* trigonal Al2BAs3 in P3m1, under biaxial strain of +2% in the (0001) plane: B3PW91 calculated band gap 1.44 eV
* monoclinic Pb3Sn3SeS5 in Cm, under biaxial strain of +0.75% in the (100) plane: r2SCANh calculated band gap 1.07 eV
* tetragonal Ca10CuAg in I4/mmm: HSE06 calculated band gap 0.00 eV
* monoclinic bismuth diselenide (BiSe2) in C2/m: HSE06 calculated band gap 1.24 eV